crystal & symmetry & theory & result \\
\hline
CaCo₂Pb₂ & I4/mmm, #139 & r2SCAN & volume of the conventional unit cell (10 atoms) 211.5 Å³; volume per atom 21.15 Å³ \\
MnTiO₃-I & - & r2SCAN+U+rVV10 & volume of the conventional unit cell (hexagonal axes, Z = 6) 324.6 Å³ \\
CaNi₂Si₂ & I4/mmm, #139 & PET-OMat-S (machine-learned potential) & volume of the conventional unit cell (10 atoms) 153.2 Å³; volume per atom 15.32 Å³ \\
hexagonal GeSb₂Te₄ & R3̄m, #166 & rVV10 & volume of the conventional unit cell (hexagonal axes, Z = 3) 664.1 Å³; volume per atom 31.62 Å³ \\
Hf₄C₃O & Pm3̄m, #221 & PBEsol & volume of the conventional unit cell (Z = 1) 96.00 Å³ \\
Te & C2/m, #12 & PBE+D3(BJ) & volume of the conventional unit cell 187.9 Å³; number of atoms in the cell 6 \\
chalcopyrite AgGaTe₂ & - & r2SCAN & volume of the conventional unit cell (16 atoms) 491.2 Å³; volume per atom 30.70 Å³ \\
Sr₂ZrSnO₆ & P4/mmm, #123 & rigid-ion Morse (force field) & volume of the conventional unit cell (10 atoms) 139.5 Å³; volume per atom 13.95 Å³ \\